{"compound": "HgxMg1−xSe (x = 0.3125)/MgS0.1875Se0.5625Te0.25 heterojunction, coherently strained to (110)-oriented InP", "method": "HSE06 with spin–orbit coupling", "barrier height for electrons going from the first layer to the second layer [eV]": 1.045, "barrier height for holes going from the first layer to the second layer [eV]": -0.002, "calculated band gap of the first layer [eV]": 1.898, "calculated band gap of the second layer [eV]": 2.942}
{"compound": "Si0.1875Ge0.78125Sn0.03125/germanium heterojunction, coherently strained to (001)-oriented Ge", "method": "HSE06 with spin–orbit coupling", "barrier height for electrons going from the first layer to the second layer [eV]": -0.041, "barrier height for holes going from the first layer to the second layer [eV]": -0.097, "calculated band gap of the first layer [eV]": 0.854, "calculated band gap of the second layer [eV]": 0.716}
{"compound": "gallium antimonide/Hg0.3125Zn0.6875Se0.5Te0.5 heterojunction, coherently strained to (110)-oriented GaSb", "method": "HSE06 with spin–orbit coupling", "remark": "this method failed a lab check: barrier for electrons", "barrier height for electrons going from the first layer to the second layer [eV]": -0.398}
{"compound": "InxAl1−xP (x = 0.75)/AlxGa1−xAs (x = 0.375) heterojunction, coherently strained to (001)-oriented GaAs", "method": "HSE06 with spin–orbit coupling", "barrier height for electrons going from the first layer to the second layer [eV]": 0.124, "barrier height for holes going from the first layer to the second layer [eV]": -0.314, "calculated band gap of the first layer [eV]": 2.002, "calculated band gap of the second layer [eV]": 1.812}
{"compound": "In0.25Ga0.75As0.8125P0.1875/GaAs on GaAs(110)", "method": "HSE06 with spin–orbit coupling", "barrier height for electrons going from the first layer to the second layer [eV]": 0.092, "barrier height for holes going from the first layer to the second layer [eV]": 0.026, "calculated band gap of the first layer [eV]": 1.187, "calculated band gap of the second layer [eV]": 1.304}
{"compound": "InAs0.125P0.875/In0.8125Al0.0625Ga0.125P on InP(001)", "method": "HSE06 with spin–orbit coupling", "barrier height for electrons going from the first layer to the second layer [eV]": 0.154, "barrier height for holes going from the first layer to the second layer [eV]": 0.059, "calculated band gap of the first layer [eV]": 1.234, "calculated band gap of the second layer [eV]": 1.448}
{"compound": "magnesium sulfide/HgxZn1−xSe (x = 0.0625) heterojunction, coherently strained to (001)-oriented GaAs", "method": "HSE06 with spin–orbit coupling", "barrier height for electrons going from the first layer to the second layer [eV]": -0.751, "barrier height for holes going from the first layer to the second layer [eV]": -1.71, "calculated band gap of the first layer [eV]": 4.53, "calculated band gap of the second layer [eV]": 2.07}
{"compound": "lead metastannate/KTaxNb1−xO3 (x = 0.25) heterojunction, coherently strained to (001)-oriented PbSnO3", "method": "a dielectric-dependent hybrid with spin–orbit coupling", "remark": "this method failed a lab check: barrier for electrons", "barrier height for electrons going from the first layer to the second layer [eV]": -0.463}
{"compound": "indium phosphide/InxAl1−xAs (x = 0.5) heterojunction, coherently strained to (001)-oriented InP", "method": "HSE06 with spin–orbit coupling", "barrier height for electrons going from the first layer to the second layer [eV]": 0.221, "barrier height for holes going from the first layer to the second layer [eV]": -0.176, "calculated band gap of the first layer [eV]": 1.38, "calculated band gap of the second layer [eV]": 1.43}
{"compound": "GaAs1−xSbx (x = 0.875)/Al0.25Ga0.75As0.5Sb0.5 heterojunction, coherently strained to (001)-oriented InAs0.4375P0.5625", "method": "HSE06 with spin–orbit coupling", "barrier height for electrons going from the first layer to the second layer [eV]": -0.0822, "barrier height for holes going from the first layer to the second layer [eV]": 0.349, "calculated band gap of the first layer [eV]": 0.630, "calculated band gap of the second layer [eV]": 0.897}
{"compound": "AlxGa1−xSb (x = 0.625)/indium arsenide heterojunction, coherently strained to (001)-oriented Al0.625Ga0.375Sb", "method": "HSE06 with spin–orbit coupling", "barrier height for electrons going from the first layer to the second layer [eV]": -1.391, "barrier height for holes going from the first layer to the second layer [eV]": 0.290, "calculated band gap of the first layer [eV]": 1.310, "calculated band gap of the second layer [eV]": 0.209}
{"compound": "In0.4375Ga0.5625Sb/In0.0625Al0.9375Sb on In0.25Al0.75Sb(001)", "method": "HSE06 with spin–orbit coupling", "barrier height for electrons going from the first layer to the second layer [eV]": 0.716, "barrier height for holes going from the first layer to the second layer [eV]": 0.419, "calculated band gap of the first layer [eV]": 0.256, "calculated band gap of the second layer [eV]": 1.39}